| Compound | Symmetry | Functional | Remark | Highest Γ-point phonon frequency [cm-1] |
|---|---|---|---|---|
| PdCo4Mn | No. 10 | DFT (PBEsol) | without LO-TO splitting | 309 |
| Ca2Ba2Sb2O | No. 139 | DFT (r2SCAN) | without LO-TO splitting | 294 |